According to r²SCAN+D3(BJ), Sr2AgAuAsPO8 [Amm2] has an average electronic part of the relative permittivity of 3.550 and a n_avg (long-wavelength limit, mean over directions) of 1.884.